Computed values

beryllium sulphide (BeS) in P-3m1, No. 164 | r2SCAN+rVV10 | E − EWZ: 126.3 meV/atom